DFT results

When monoclinic PbMgBr4 [C2/m] is calculated with r2SCAN+rVV10, the magnetic moment is 0.00 μB per formula unit.
We ran r2SCAN meta-GGA on TiCu2P [Cmcm] and found that its magnetic moment is 0.00 μB per formula unit.
We ran r2SCAN meta-GGA on tetragonal Y2FeAl8 [P4/mmm] and found that its magnetic moment is 0.00 μB per formula unit.
When rhombohedral Na2ZnMnCl6 [R3] is calculated with DD-r2SCANH (remark: another spin order may be lower), the magnetic moment is 5.0 μB per formula unit.